First-principles data

formula & space group & theory & remark & Pugh's ratio B/G & longitudinal wave speed cL [km s⁻¹] & vt [km s⁻¹] & average sound velocity [km s⁻¹] & Debye temperature θD [K] & theoretical minimum κL [W m⁻¹ K⁻¹] \\
\hline
LaY3Pd4 & Pm & r2SCAN & metallic, and in good metals electrons carry most of the heat & 3.39 & 3.96 & 1.82 & 2.06 & 215 & 0.52 \\
Sr4CrTa3O12 & Im-3m & r²SCAN+U & metallic, and in good metals electrons carry most of the heat & 1.92 & 6.59 & 3.65 & 4.07 & 518 & 1.4 \\